DFT results

## Ga6Cr4Se15 (Cm)
DFT-r2SCAN results
formation energy: -0.7 eV per atom

## KGeVTe3 (P21/m)
r²SCAN+rVV10 results
VB effective density of states at 300 K: 4.2e+19 cm⁻³
energy separation to the next valence band of the same spin: 0.30 eV
energy separation between the spin-up and spin-down valence-band maxima: 0.02 eV